DFT results

P2S6Zr (P4_2/m) | r2SCAN meta-GGA | energy above hull 0.0 meV/atom | cohesive energy 4.15 eV/atom | density 2.60 g/cm³
cesium calcium tantalum sulfide (CsCaTaS4) (P2_1/m) | r2SCAN+rVV10 | energy above hull 41 meV/atom | cohesive energy 5.03 eV/atom | density 3.86 g/cm³ | formation energy with spin-orbit coupling -1.650 eV/atom
C4F2LiN4P (Pbcm) | r2SCAN meta-GGA | energy above hull 553 meV/atom | cohesive energy 5.04 eV/atom | density 1.52 g/cm³
CO7Sc2Si (P-1) | r2SCAN meta-GGA | energy above hull 4 meV/atom | cohesive energy 6.62 eV/atom | density 3.62 g/cm³
potassium gallium sulfide (K3GaS3) (P2_1/c) | r2SCAN+rVV10 | energy above hull 0.0 meV/atom | cohesive energy 3.48 eV/atom | density 2.48 g/cm³
cesium potassium plutonium oxide (Cs2K2PuO6) (C2/m) | r2SCAN meta-GGA | energy above hull 105 meV/atom | cohesive energy 4.10 eV/atom | density 4.72 g/cm³ | formation energy with spin-orbit coupling -2.052 eV/atom
barium gadolinium uranium oxide (Ba2GdUO6) (Fm-3m) | r2SCAN+U | energy above hull 35 meV/atom | density 7.44 g/cm³
strontium yttrium gold selenide (SrYAuSe3) (P2_1/m) | r2SCAN+rVV10 | energy above hull 44 meV/atom | cohesive energy 4.73 eV/atom | density 6.60 g/cm³ | formation energy with spin-orbit coupling -1.695 eV/atom
CsAgScCl5 (C2/c) | r2SCAN+rVV10 | energy above hull 58 meV/atom | cohesive energy 3.85 eV/atom | density 3.35 g/cm³
At6Rb2Zr (Fm-3m) | r2SCAN+rVV10 | energy above hull 0.0 meV/atom | density 6.17 g/cm³ | formation energy with spin-orbit coupling -1.020 eV/atom
potassium yttrium cadmium chloride (KYCdCl6) (P-31c) | r2SCAN+rVV10 | energy above hull 24 meV/atom | cohesive energy 3.80 eV/atom | density 2.83 g/cm³
CrO(PO4) (Pnma) | r2SCAN+U | energy above hull 32 meV/atom | density 3.22 g/cm³
sodium manganese aluminum sulfide (Na2MnAlS4) (I-4) | r2SCAN meta-GGA | energy above hull 67 meV/atom | cohesive energy 3.82 eV/atom | density 2.47 g/cm³
silver manganese fluoride (AgMnF4) (I4_1md) | r2SCAN+U | energy above hull 40 meV/atom | density 4.63 g/cm³
sodium iridium hydride (Na2IrH7) (C2/c) | r2SCAN+rVV10 | energy above hull 57 meV/atom | cohesive energy 2.92 eV/atom | density 3.82 g/cm³ | formation energy with spin-orbit coupling -0.300 eV/atom
PbGe2Br6 (C2/m) | r2SCAN+rVV10 | energy above hull 34 meV/atom | cohesive energy 2.93 eV/atom | density 4.90 g/cm³ | formation energy with spin-orbit coupling -0.660 eV/atom
potassium thallium rhodium chloride (KTl2RhCl6) (P2_1/c) | r2SCAN+rVV10 | energy above hull 33 meV/atom | cohesive energy 3.25 eV/atom | density 4.67 g/cm³ | formation energy with spin-orbit coupling -1.281 eV/atom
sodium silver molybdenum bromide (NaAgMoBr6) (P-31c) | r2SCAN+U+rVV10 | energy above hull 79 meV/atom | density 4.70 g/cm³
C12H12O3SeW (P-1) | r2SCAN+rVV10 | energy above hull 274 meV/atom | cohesive energy 5.02 eV/atom | density 2.51 g/cm³ | formation energy with spin-orbit coupling -0.181 eV/atom
C9H8Cl3NO2 (P-1) | r2SCAN+rVV10 | energy above hull 244 meV/atom | cohesive energy 4.75 eV/atom | density 1.75 g/cm³
francium yttrium selenide (FrYSe4) (P4/nbm) | r2SCAN+rVV10 | energy above hull 0.0 meV/atom | density 5.83 g/cm³ | formation energy with spin-orbit coupling -1.358 eV/atom
C12H11NO3 (P-1) | r2SCAN+rVV10 | energy above hull 188 meV/atom | cohesive energy 5.12 eV/atom | density 1.53 g/cm³
thallium indium molybdenum oxide (TlInMo2O8) (Pnma) | r2SCAN meta-GGA | energy above hull 0.0 meV/atom | cohesive energy 5.17 eV/atom | density 5.35 g/cm³ | formation energy with spin-orbit coupling -1.944 eV/atom
BaMn3(PO4)3 (Imma) | r2SCAN meta-GGA | energy above hull 0.0 meV/atom | cohesive energy 5.47 eV/atom | density 4.00 g/cm³